r2SCAN+rVV10 predicts that V(110) bonded to TiO2(101) (rutile structure) (remark: this method failed a lab check: a work of adhesion's change between two substrates) has a work of separation of 3.32 J/m², a work of adhesion (at most twice the metal's surface energy) of 3.32 J/m² and a contact angle of 82 degrees. r2SCAN+rVV10 predicts that the bct In(001)/tetragonal TiAlN2(001) [rock salt (100)] interface has a work of separation of 1.38 J/m², a shortest distance across of 2.64 Å and a contact potential of 2.38 eV. r2SCAN+rVV10 predicts that CuZn(110) bonded to LaAlO3(10−14) (rhombohedral perovskite structure) (remark: this method failed a lab check: a work of adhesion's change between two substrates) has a work of separation of 0.87 J/m², a work of adhesion (at most twice the metal's surface energy) of 0.87 J/m² and a contact angle of 118 degrees. r2SCAN+rVV10 predicts that the hexagonal MoS2(0001)/tetragonal MgF2(100) interface, lattice match 2 has a work of separation of 0.197 J/m², a shortest distance across of 3.01 Å and an interface dipole of 0.0204 eV. r2SCAN+rVV10 gives Pm-3m NiAl(110) on Pnma GeS(100) (remark: this method failed a lab check: work of separation) a work of separation of 0.71 J/m². r2SCAN+rVV10 predicts that the tetragonal Ni2B(101)/cubic ScN(100) interface (remark: this method failed a lab check: work of separation) has a work of separation of 2.62 J/m². r2SCAN+rVV10 predicts that P2/c InTaO4(110) on Fm-3m ZrO2(110) has a work of separation of 3.02 J/m², a shortest distance across of 2.00 Å and an interface dipole of 1.29 eV. r2SCAN+rVV10 gives the orthorhombic TiSi(110)/orthorhombic Ag2BaSnSe4(001) interface (remark: this method failed a lab check: work of separation) a work of separation of 1.28 J/m². r2SCAN+rVV10 predicts that Cu(111) bonded to TaN-terminated TaN(11−21) (ε-TaN structure) has a work of separation of 2.62 J/m², a work of adhesion (at most twice the metal's surface energy) of 2.62 J/m², a contact angle of 66 degrees and a spacing of 1.99 Å. r2SCAN+rVV10 predicts that the monoclinic CaGa4O7(20-1)/orthorhombic BaCl2(001) interface has a work of separation of 0.664 J/m², a shortest distance across of 2.34 Å and an interface dipole of 1.29 eV. r2SCAN+rVV10 gives the cubic SrTiO3(100)/tetragonal BiOF(001) interface a work of separation of 1.55 J/m², a shortest distance across of 2.06 Å and an interface dipole of 0.541 eV. r2SCAN+rVV10 gives I4/mmm Sr2ZnN2(110) on Pnma Cd2GeAs4(001) a work of separation of 0.59 J/m², a shortest distance across of 1.93 Å and an interface dipole of -2.15 eV. r2SCAN+rVV10 gives the monoclinic Nb2Se3(10-1)/hexagonal CdS(10-10) interface (remark: this method failed a lab check: work of separation) a work of separation of 0.37 J/m². r2SCAN+rVV10 predicts that the trigonal Sc2C(0001)/cubic ScB12(111) interface has a work of separation of 4.96 J/m², a shortest distance across of 2.26 Å and a contact potential of -2.03 eV. r2SCAN+rVV10 predicts that the cubic PrH2(111)/B2 TmTl(111) interface has a work of separation of 1.37 J/m², a shortest distance across of 2.25 Å and a contact potential of -1.41 eV. r2SCAN+rVV10 predicts that P63/mmc Ti3Al(0001) on Fd-3m YNi2(111) has a work of separation of 3.34 J/m², a shortest distance across of 2.54 Å and a contact potential of 0.603 eV.